{"formula": "Ca3Ag4Ge4", "sg": "Immm", "xc": "r2SCAN", "L* (CIELAB colour)": 65, "color coordinate a*": 3, "b*": -11, "colour coordinate C* (CIELAB)": 12}
{"formula": "plutonium monoselenide (PuSe)", "sg": "R-3m", "xc": "r2SCAN", "L* (CIELAB colour)": 66, "color coordinate a*": 10, "b*": 21, "colour coordinate C* (CIELAB)": 24}
{"formula": "Y5Ge3O", "sg": "P63/mcm", "xc": "r2SCAN", "L* (CIELAB colour)": 70, "color coordinate a*": -1, "b*": -2, "colour coordinate C* (CIELAB)": 2}
{"formula": "Y3TeO7", "sg": "Cmcm", "xc": "r2SCAN", "L* (CIELAB colour)": 44, "color coordinate a*": -1, "b*": -5, "colour coordinate C* (CIELAB)": 5}
{"formula": "Ba3Au4Ga2", "sg": "C2/m", "xc": "r2SCAN", "L* (CIELAB colour)": 80, "color coordinate a*": -1, "b*": 13, "colour coordinate C* (CIELAB)": 13}
{"formula": "Hf2Zr2O", "sg": "P4/mmm", "xc": "r2SCAN", "L* (CIELAB colour)": 82, "color coordinate a*": -1, "b*": 1, "colour coordinate C* (CIELAB)": 2}
{"formula": "ScHfNi4Ga2", "sg": "P-6m2", "xc": "r2SCAN", "L* (CIELAB colour)": 73, "color coordinate a*": 4, "b*": 0.00, "colour coordinate C* (CIELAB)": 4}
{"formula": "Y4Cu3Zn", "sg": "Pmmm", "xc": "r2SCAN", "L* (CIELAB colour)": 70, "color coordinate a*": 1, "b*": 4, "colour coordinate C* (CIELAB)": 5}